## MnHfSe₃ (Ama2, No. 40)
r2SCAN+rVV10 results
density of states effective mass of holes: 1.7 m₀
effective density of states in the valence band at 300 K: 5.7e+19 cm⁻³
energy offset ΔE to the next same-spin valence band: 0.14 eV

## Zr₂IrPdCu₂Al₂ (P-4m2, No. 115)
r2SCAN results
unscreened Drude plasma frequency ħω_p: 3.56 eV
lowest-energy plasmon: 15.24 eV
solar absorptance of an opaque sample: 49 %
daylight transmission at 10 nm thickness: 27 %
spectral width of the hyperbolic regime: 0.00 eV
mean interband ε″ (800–2500 nm): 24

## Ni₄Bi₂S (C2/m, No. 12)
r2SCAN+rVV10 results
theoretical density: 9.71 g cm⁻³
energy above the lowest-energy combination of other phases: 42 meV/atom
E_coh: 4.11 eV/atom
density of states at the Fermi level: 0.64 per eV per atom

## Mg₂Rh₅ZnAs₂ (P4/mbm, No. 127)
r2SCAN results
partial DOS of Rh 4d states at E_F per eV and Rh atom: 0.33
partial DOS of Zn 3d states at E_F per eV and Zn atom: 0.007
partial DOS of As 4s states at E_F per eV and As atom: 0.047
partial DOS of As 4p states at E_F per eV and As atom: 0.16

## SrCu2ZnAl (Imm2)
r2SCAN results
worst-axis ρ_0λ: 21.0 ×10⁻¹⁶ Ω m²

## Th2RuSe (R-3m)
r2SCAN+rVV10 results
N(E_F): 0.27 per eV per atom

## CuAgCoBr4 (I-4), -1.5% uniaxial strain along [110]
PBEsol results
remark: without LO-TO splitting
highest optical phonon frequency at Γ: 240 cm-1

## LaSc₅Ir₄ (P4/mmm, No. 123)
r2SCAN results
unscreened Drude plasma frequency ħω_p: 3.03 eV
minimum principal-axis bare plasma energy ħω_p,min: 1.44 eV
lowest-energy plasmon: 12.40 eV
plasmonic quality factor −ε_1/ε_2 at 633 nm: 0.49
solar absorptance of an opaque sample: 38 %
daylight transmission at 10 nm thickness: 32 %

## Sr2Cu(BO3)2 (C2/m)
r2SCAN results
remark: without LO-TO splitting
highest optical phonon frequency at Γ: 1329 cm-1

## RaAgBr₃ (C2/m, No. 12)
r2SCAN+rVV10 results
energy separation between the two highest valence bands: 0.17 eV

## CaGa₂S₄(010) surface (Fddd, No. 70), outermost layer S, subsurface Ga, from the bulk band edges
HSE06 results
surface ionisation energy: 7.22 eV

## MgZr2N3 (Pnma), Zn substituting for Mg, 1 in 8
HSE06 results
near-Fermi-level density of states (DOS, window half-width ≈ 0.4 eV): 0.139 states/eV per atom

## C54 TiGe2 (Fddd), (011) surface
r2SCAN results
specific surface energy: 1.43 J/m^2

## C₂₀H₃₁N₈O₁₁V₃Zn₂(010) surface (P1, No. 1), outermost layer half a layer of H, subsurface N, from the bulk band edges
HSE06 results
surface ionisation energy: 6.70 eV

## PtTiO4 (I41md), at 600 K
r2SCAN results
median MFP of heat-carrying phonons: 25 nm
thermal-conductivity-weighted median phonon group velocity: 3.4 km/s
median lifetime of the phonons responsible for heat conduction: 6.3 ps

## Sr4SnSbO (Cmcm)
r2SCAN+rVV10 results
Sn 5s orbital occupancy per atom: 1.7
Sn 5s-band center vs. E_F (occupied states): -6.39 eV
Sn 5p orbital occupancy per atom: 4.1
Sn 5p-band center vs. E_F (occupied states): -0.71 eV
Sb 5s orbital occupancy per atom: 1.8
Sb 5s-band center vs. E_F (occupied states): -8.31 eV